Calculated properties

At the r²SCAN + spin-orbit coupling level, holes in NaSi [C2/c] shows a peak relaxation-time-normalized power factor at 300 K of 16 ×10¹⁰ W/(m K² s), a peak relaxation-time-normalized power factor at 600 K of 35 ×10¹⁰ W/(m K² s) and a peak relaxation-time-normalized power factor at 900 K of 46 ×10¹⁰ W/(m K² s). According to HSE06 + spin-orbit coupling, electrons in Li2O2 [P-62m] has a peak relaxation-time-normalized power factor at 300 K of 38 ×10¹⁰ W/(m K² s), a peak relaxation-time-normalized power factor at 600 K of 110 ×10¹⁰ W/(m K² s) and a peak relaxation-time-normalized power factor at 900 K of 180 ×10¹⁰ W/(m K² s). According to HSE06 + spin-orbit coupling, electron carriers in MgHgSi2P4 [I-4, No. 82] has a (PF/τ)_max (300 K, abs(S) ≥ 100 μV/K) of 3.7 ×10¹⁰ W/(m K² s) and a (PF/τ)_max (600 K, abs(S) ≥ 100 μV/K) of 41 ×10¹⁰ W/(m K² s). At the HSE06 + spin-orbit coupling level, p-type conduction in chalcopyrite BeSiAs2 [I-42d, No. 122] shows a peak relaxation-time-normalized power factor at 300 K of 8.5 ×10¹⁰ W/(m K² s), a peak relaxation-time-normalized power factor at 600 K of 31 ×10¹⁰ W/(m K² s) and a peak relaxation-time-normalized power factor at 900 K of 62 ×10¹⁰ W/(m K² s). According to HSE06 + spin-orbit coupling, holes in Ag2CdSnS4 [Pc] has a (PF/τ)_max (300 K, abs(S) ≥ 100 μV/K) of 10 ×10¹⁰ W/(m K² s). According to r²SCAN + spin-orbit coupling, electron carriers in Ca4P2Te [I-42d, No. 122] has a peak relaxation-time-normalized power factor at 300 K of 26 ×10¹⁰ W/(m K² s), a peak relaxation-time-normalized power factor at 600 K of 48 ×10¹⁰ W/(m K² s) and a peak relaxation-time-normalized power factor at 900 K of 56 ×10¹⁰ W/(m K² s). According to r²SCAN + spin-orbit coupling, electron carriers in Mg8ZnN6 [P63/mcm, No. 193] has a peak relaxation-time-normalized power factor at 300 K of 1.8 ×10¹⁰ W/(m K² s), a peak relaxation-time-normalized power factor at 600 K of 4.9 ×10¹⁰ W/(m K² s) and a peak relaxation-time-normalized power factor at 900 K of 8.9 ×10¹⁰ W/(m K² s). At the r²SCAN + spin-orbit coupling level, electron carriers in Al2SiO [I-42d, No. 122] (remark: The undoped crystal's own electrons and holes change the coefficient by 10 μV/K or more up to 10²⁰ per cm³ at 300 K, up to 10²⁰ at 600 K and up to 10²⁰ at 900 K, and the second set's often at heavier doping and lower temperature too. Those values, of which some even have their sign reversed, hang on the overlap, and on giving electrons and holes the same relaxation time. r2SCAN can close a real gap. HSE06 gives these bands no gap) shows a peak relaxation-time-normalized power factor at 300 K of 1.7 ×10¹⁰ W/(m K² s), a peak relaxation-time-normalized power factor at 600 K of 5.6 ×10¹⁰ W/(m K² s) and a peak relaxation-time-normalized power factor at 900 K of 12 ×10¹⁰ W/(m K² s). According to r²SCAN + spin-orbit coupling, p-type conduction in BaZn2(BO3)2 [P212121, No. 19] (remark: The holes are so heavy that they may hop rather than move in bands, which the calculation assumes) has a peak relaxation-time-normalized power factor at 300 K of 7.7 ×10¹⁰ W/(m K² s), a peak relaxation-time-normalized power factor at 600 K of 7.6 ×10¹⁰ W/(m K² s) and a peak relaxation-time-normalized power factor at 900 K of 7.3 ×10¹⁰ W/(m K² s). At the HSE06 + spin-orbit coupling level, p-type conduction in tilasite (CaMg(AsO4)F) (remark: The holes are so heavy that they may hop rather than move in bands, which the calculation assumes) shows a peak relaxation-time-normalized power factor at 300 K of 13 ×10¹⁰ W/(m K² s), a peak relaxation-time-normalized power factor at 600 K of 21 ×10¹⁰ W/(m K² s) and a peak relaxation-time-normalized power factor at 900 K of 22 ×10¹⁰ W/(m K² s). According to HSE06 + spin-orbit coupling, holes in Ba4Se3S [R-3m] has a (PF/τ)_max (300 K, abs(S) ≥ 100 μV/K) of 7.2 ×10¹⁰ W/(m K² s). At the r²SCAN + spin-orbit coupling level, electron carriers in BaAuP [P63/mmc, No. 194] (remark: The undoped crystal's own electrons and holes change the coefficient by 10 μV/K or more up to 10²⁰ per cm³ at 300 K, up to 10²⁰ at 600 K and up to 10²¹ at 900 K, and the second set's often at heavier doping and lower temperature too. Those values hang on the overlap, and on giving electrons and holes the same relaxation time. r2SCAN can close a real gap) shows a peak relaxation-time-normalized power factor at 300 K of 6.5 ×10¹⁰ W/(m K² s), a peak relaxation-time-normalized power factor at 600 K of 21 ×10¹⁰ W/(m K² s) and a peak relaxation-time-normalized power factor at 900 K of 36 ×10¹⁰ W/(m K² s). At the r²SCAN + spin-orbit coupling level, electrons in dolomite-type BaTi(BO3)2 [R-3] shows a peak relaxation-time-normalized power factor at 300 K of 9.1 ×10¹⁰ W/(m K² s), a peak relaxation-time-normalized power factor at 600 K of 16 ×10¹⁰ W/(m K² s) and a peak relaxation-time-normalized power factor at 900 K of 23 ×10¹⁰ W/(m K² s). At the r²SCAN + spin-orbit coupling level, holes in SrP3 [C2/m] (remark: The undoped crystal's own electrons and holes change the coefficient by 10 μV/K or more up to 10¹⁹ per cm³ at 300 K, up to 10²⁰ at 600 K and up to 10²⁰ at 900 K, and the second set's often at heavier doping and lower temperature too. Those values hang on the gap, and on giving electrons and holes the same relaxation time. r2SCAN can close a real gap. HSE06 gives these bands a gap of 0.31 eV) shows a (PF/τ)_max (300 K, abs(S) ≥ 100 μV/K) of 7.1 ×10¹⁰ W/(m K² s). At the HSE06 + spin-orbit coupling level, electron carriers in Ba2SrCa3Te6 [C2/m, No. 12] shows a peak relaxation-time-normalized power factor at 300 K of 10 ×10¹⁰ W/(m K² s), a peak relaxation-time-normalized power factor at 600 K of 27 ×10¹⁰ W/(m K² s) and a peak relaxation-time-normalized power factor at 900 K of 46 ×10¹⁰ W/(m K² s). According to HSE06 + spin-orbit coupling, holes in 3R-MoSeS [R3m] has a (PF/τ)_max (600 K, abs(S) ≥ 100 μV/K) of 10 ×10¹⁰ W/(m K² s) and a (PF/τ)_max (900 K, abs(S) ≥ 100 μV/K) of 23 ×10¹⁰ W/(m K² s). At the r²SCAN + spin-orbit coupling level, electron carriers in α-zinc pyrovanadate [C2/c, No. 15] shows a peak relaxation-time-normalized power factor at 300 K of 13 ×10¹⁰ W/(m K² s), a peak relaxation-time-normalized power factor at 600 K of 18 ×10¹⁰ W/(m K² s) and a peak relaxation-time-normalized power factor at 900 K of 19 ×10¹⁰ W/(m K² s). According to r²SCAN + spin-orbit coupling, electrons in CdSiAsP [I212121] has a (PF/τ)_max (300 K, abs(S) ≥ 100 μV/K) of 6.3 ×10¹⁰ W/(m K² s) and a (PF/τ)_max (600 K, abs(S) ≥ 100 μV/K) of 23 ×10¹⁰ W/(m K² s). According to HSE06 + spin-orbit coupling, holes in BaAu2O4 [I41/a] has a peak relaxation-time-normalized power factor at 300 K of 14 ×10¹⁰ W/(m K² s), a peak relaxation-time-normalized power factor at 600 K of 22 ×10¹⁰ W/(m K² s) and a peak relaxation-time-normalized power factor at 900 K of 26 ×10¹⁰ W/(m K² s). According to HSE06 + spin-orbit coupling, electrons in anatase TiO2 [I41/amd] has a peak relaxation-time-normalized power factor at 300 K of 5.4 ×10¹⁰ W/(m K² s), a peak relaxation-time-normalized power factor at 600 K of 15 ×10¹⁰ W/(m K² s) and a peak relaxation-time-normalized power factor at 900 K of 25 ×10¹⁰ W/(m K² s). At the r²SCAN + spin-orbit coupling level, electron carriers in Bi2Cu2O2TeS [P4mm, No. 99] (remark: The undoped crystal's own electrons and holes change the coefficient by 10 μV/K or more up to 10¹⁹ per cm³ at 300 K, up to 10²⁰ at 600 K and up to 10²⁰ at 900 K, and the second set's often at heavier doping and lower temperature too. Those values, of which some even have their sign reversed, hang on the gap, and on giving electrons and holes the same relaxation time. r2SCAN usually makes a gap too narrow. HSE06 gives these bands a gap of 0.27 eV) shows a peak relaxation-time-normalized power factor at 300 K of 7.0 ×10¹⁰ W/(m K² s), a peak relaxation-time-normalized power factor at 600 K of 22 ×10¹⁰ W/(m K² s) and a peak relaxation-time-normalized power factor at 900 K of 40 ×10¹⁰ W/(m K² s). According to r²SCAN + spin-orbit coupling, p-type conduction in BN (boron nitride) [Fmm2, No. 42] has a peak relaxation-time-normalized power factor at 300 K of 10 ×10¹⁰ W/(m K² s), a peak relaxation-time-normalized power factor at 600 K of 35 ×10¹⁰ W/(m K² s) and a peak relaxation-time-normalized power factor at 900 K of 70 ×10¹⁰ W/(m K² s). At the r²SCAN + spin-orbit coupling level, electron carriers in Ag5BiSe4 [Immm, No. 71] (remark: The undoped crystal's own electrons and holes change the coefficient by 10 μV/K or more up to 10¹⁹ per cm³ at 300 K, up to 10²⁰ at 600 K and up to 10²⁰ at 900 K, and the second set's often at heavier doping and lower temperature too. Those values hang on the gap, and on giving electrons and holes the same relaxation time. r2SCAN usually makes a gap too narrow. HSE06 gives these bands a gap of 0.43 eV) shows a peak relaxation-time-normalized power factor at 300 K of 14 ×10¹⁰ W/(m K² s), a peak relaxation-time-normalized power factor at 600 K of 36 ×10¹⁰ W/(m K² s) and a peak relaxation-time-normalized power factor at 900 K of 51 ×10¹⁰ W/(m K² s). According to HSE06 + spin-orbit coupling, electrons in YZn3N3 [P63/mmc] has a peak relaxation-time-normalized power factor at 300 K of 1.7 ×10¹⁰ W/(m K² s), a peak relaxation-time-normalized power factor at 600 K of 5.0 ×10¹⁰ W/(m K² s) and a peak relaxation-time-normalized power factor at 900 K of 9.1 ×10¹⁰ W/(m K² s). According to r²SCAN + spin-orbit coupling, p-type conduction in (NH4)2SrFe(CN)6·2H2O [C2/c, No. 15] (remark: The holes are so heavy that they may hop rather than move in bands, which the calculation assumes) has a peak relaxation-time-normalized power factor at 300 K of 3.0 ×10¹⁰ W/(m K² s), a peak relaxation-time-normalized power factor at 600 K of 3.3 ×10¹⁰ W/(m K² s) and a peak relaxation-time-normalized power factor at 900 K of 2.8 ×10¹⁰ W/(m K² s). According to HSE06 + spin-orbit coupling, holes in SrTiGe2O7 [C2] has a peak relaxation-time-normalized power factor at 300 K of 9.1 ×10¹⁰ W/(m K² s), a peak relaxation-time-normalized power factor at 600 K of 17 ×10¹⁰ W/(m K² s) and a peak relaxation-time-normalized power factor at 900 K of 18 ×10¹⁰ W/(m K² s). At the HSE06 + spin-orbit coupling level, p-type conduction in Zn2SnSiN4 [Pmn21, No. 31] shows a peak relaxation-time-normalized power factor at 300 K of 15 ×10¹⁰ W/(m K² s), a peak relaxation-time-normalized power factor at 600 K of 33 ×10¹⁰ W/(m K² s) and a peak relaxation-time-normalized power factor at 900 K of 49 ×10¹⁰ W/(m K² s). According to HSE06 + spin-orbit coupling, electrons in CuSe2Cl [P21/c] has a (PF/τ)_max (300 K, abs(S) ≥ 100 μV/K) of 4.4 ×10¹⁰ W/(m K² s). At the HSE06 + spin-orbit coupling level, electron carriers in SrIr2Ge2 [I4/mmm, No. 139] shows a peak relaxation-time-normalized power factor at 300 K of 0.012 ×10¹⁰ W/(m K² s), a peak relaxation-time-normalized power factor at 600 K of 0.055 ×10¹⁰ W/(m K² s) and a peak relaxation-time-normalized power factor at 900 K of 0.14 ×10¹⁰ W/(m K² s). According to HSE06 + spin-orbit coupling, p-type conduction in LaScS3 [Pnma, No. 62] has a peak relaxation-time-normalized power factor at 300 K of 5.5 ×10¹⁰ W/(m K² s), a peak relaxation-time-normalized power factor at 600 K of 17 ×10¹⁰ W/(m K² s) and a peak relaxation-time-normalized power factor at 900 K of 29 ×10¹⁰ W/(m K² s). According to r²SCAN + spin-orbit coupling, electron carriers in Ba3MgTa2O9 (barium magnesium tantalum oxide) [P-3m1, No. 164] has a peak relaxation-time-normalized power factor at 300 K of 12 ×10¹⁰ W/(m K² s), a peak relaxation-time-normalized power factor at 600 K of 34 ×10¹⁰ W/(m K² s) and a peak relaxation-time-normalized power factor at 900 K of 53 ×10¹⁰ W/(m K² s). At the HSE06 + spin-orbit coupling level, electron carriers in LaGaTeO6 [P-31c, No. 163] shows a peak relaxation-time-normalized power factor at 300 K of 2.8 ×10¹⁰ W/(m K² s), a peak relaxation-time-normalized power factor at 600 K of 8.3 ×10¹⁰ W/(m K² s) and a peak relaxation-time-normalized power factor at 900 K of 14 ×10¹⁰ W/(m K² s).